Computed values

Q: What does r2SCAN give for FeRhO4 (space group Cmmm)?
A: The conventional cell volume (Z = 2) is 118.9 Å³.

Task: estimate the HSE06+D3 result for (CO2)(BrCl) (space group P21).
Answer: unit-cell volume 227.5 Å³, number of atoms in the cell 10 and volume per atom 22.75 Å³

Q: What does r2SCAN give for Ag2HgZnCl4 (space group I-42m)?
A: The unit cell volume is 430.7 Å³ and the number of atoms in the cell is 16.

Q: What does r2SCAN give for RbTl3Cr2V2Cl12 (space group Pm)?
A: The volume of the conventional unit cell (20 atoms) is 515.0 Å³ and the volume per atom is 25.75 Å³.

Task: estimate the SevenNet-l3i5+D3(BJ) (machine-learned potential) result for baddeleyite (zirconia).
Answer: unit cell volume (12 atoms) 143.5 Å³

Task: estimate the PBE result for Pb2Si4C5Ge (space group Pm).
Answer: unit cell volume 175.6 Å³ and number of formula units Z 1

Q: What does HSE06+D3(BJ) give for ZnCdAl2I8 (space group P1)?
A: The unit-cell volume (12 atoms) is 433.8 Å³.

Task: estimate the r2SCAN result for Zr4AlC4O (space group I4/m).
Answer: cell volume V 247.2 Å³ and number of atoms in the cell 20

Q: What does EAM (force field) give for Co2FeAl (space group Fm-3m)?
A: The cell volume V is 194.5 Å³ and the number of atoms in the cell is 16.

Task: estimate the PET-OMat-S (machine-learned potential) result for LaRe2SiC (space group Cmcm).
Answer: unit cell volume (Z = 4) 331.8 Å³

Q: What does HSE06 give for LiYS2 (space group I41/amd)?
A: The conventional cell volume (Z = 4) is 327.4 Å³.

Task: estimate the r²SCAN+U result for CoWO3(BO3) (space group P1).
Answer: volume of the conventional unit cell 90.45 Å³ and number of atoms in the cell 9

Q: What does HSE12+SOC give for SrPtZn2Ga (space group Imm2)?
A: The cell volume V is 206.5 Å³ and the number of atoms in the cell is 10.

Q: What does LDA give for C12H14Cl2N2O8 (space group P-1)?
A: The volume of the unit cell is 352.2 Å³ and the number of atoms in the cell is 38.

Task: estimate the GFN1-xTB (tight binding) result for GeCSi6 (space group Cmm2).
Answer: volume of the conventional unit cell 326.1 Å³ and number of formula units Z 2

Task: estimate the r2SCAN result for Co7Ge (space group Im-3m).
Answer: unit cell volume (Z = 2) 181.0 Å³

Q: What does r²SCAN-L give for GaAl3N4 (space group P-43m)?
A: The unit cell volume (8 atoms) is 85.17 Å³.

Q: What does LDA give for CuAl2-type AgIn2?
A: The cell volume V (Z = 4) is 251.8 Å³.

Task: estimate the r2SCAN result for Na2Cu5Si4O14 (space group P-1).
Answer: unit cell volume (25 atoms) 299.5 Å³

Task: estimate the MACE-MPA-0 (machine-learned potential) result for Zn2AuAl (space group P4/mmm).
Answer: conventional cell volume (Z = 1) 64.01 Å³ and volume per atom 16.00 Å³

Task: estimate the r2SCAN result for KCu3O4 (space group Cmmm).
Answer: unit cell volume 233.4 Å³ and number of atoms in the cell 16

Q: What does r²SCAN+D3(BJ) give for KNaZr2O6 (space group Cm)?
A: The volume of the unit cell is 277.9 Å³ and the number of atoms in the cell is 20.

Q: What does r²SCAN+rVV10 give for Na2TcI6 (space group R-3)?
A: The cell volume (hexagonal axes) is 965.2 Å³ and the number of formula units Z is 3.

Q: What does vdW-DF give for RuPtAl2 (space group P4/mmm)?
A: The volume of the unit cell (4 atoms) is 58.09 Å³ and the volume per atom is 14.52 Å³.